compound	space group	method	result
γ-nickel orthosilicate	-	HSE06	unit cell volume (56 atoms) 520.8 Å³; volume per atom 9.300 Å³
Ag2Cu3Rh	No. 38	HSE06	unit cell volume 170.3 Å³; number of formula units Z 2
Al5AuEr6O18	No. 4	r2SCAN0	unit cell volume (60 atoms) 618.6 Å³
HfMo	No. 65	PBE	unit cell volume (4 atoms) 73.45 Å³
Al4Sc3Y	No. 229	r²SCAN	unit cell volume (16 atoms) 324.7 Å³; volume per atom 20.29 Å³
antiperovskite Ba3OSn	-	LDA	unit cell volume (5 atoms) 153.4 Å³; volume per atom 30.68 Å³
CuHf2Si4	No. 63	r²SCAN	unit cell volume (28 atoms) 434.6 Å³
cubic perovskite cesium niobate	-	MACE-MPA-0 (machine-learned potential)	unit cell volume 73.01 Å³; number of formula units Z 1
Ge2Pd7Si2	No. 156	PBEsol	unit cell volume (11 atoms) 170.7 Å³
F6Rb3Ti	No. 139	PET-OMat-S (machine-learned potential)	unit cell volume (20 atoms) 423.7 Å³
CoFeO(PO4)	Pnma	r2SCAN+U	unit cell volume (Z = 4) 351.0 Å³
AsGa4PSb2	No. 38	PBEsol	unit cell volume 397.0 Å³; number of formula units Z 2
Ag2As3CuSr3	No. 155	PET-OMat-S (machine-learned potential)	unit cell volume (hexagonal axes) 673.7 Å³; number of atoms in the cell 27; volume per atom 24.95 Å³
Hf6C3N2O	C2/m	r2SCAN+rVV10	unit cell volume (24 atoms) 288.1 Å³; volume per atom 12.00 Å³
Ag2SSe5Ta2	No. 8	r²SCAN	unit cell volume 419.9 Å³; number of formula units Z 2
Suzuki-type CdCl8Na6	-	PBE+D3	unit cell volume (60 atoms) 1430 Å³